First-principles data

compound; space group; theory; result
La₂NiPuO₈; P-1, triclinic; r²SCAN+U; "local magnetic moment on Ni 0.89 Bohr magnetons; local magnetic moment on Pu 1.03 Bohr magnetons"
La₂IrAg; R3m, rhombohedral; DFT-HSE06; cell volume per atom 29.6 Å³ per atom
La₂Au₂Ga; P4/mbm, tetragonal; DFT-r2SCAN; "orbital-resolved DOS at E_F for La 5d (eV⁻¹ per La atom) 0.87; orbital-resolved DOS at E_F for La 4f (eV⁻¹ per La atom) 0.11; orbital-resolved DOS at E_F for Au 5d (eV⁻¹ per Au atom) 0.060; orbital-resolved DOS at E_F for Ga 4s (eV⁻¹ per Ga atom) 0.030; orbital-resolved DOS at E_F for Ga 4p (eV⁻¹ per Ga atom) 0.62"
YTi₂Ru₃; P4/mmm, tetragonal; DFT-PBEsol; wavenumber of the lowest-lying optical phonon at the Brillouin zone centre (negative if imaginary) 88.92 cm⁻¹